Simulation summary

In the lab, NaO2Cl (C2/c) shows a formation enthalpy of -73.85 kcal/mol (298 K). At the PBEsol level, NaO2Cl (Cmcm, no. 63) shows a formation energy of -0.71 eV/atom.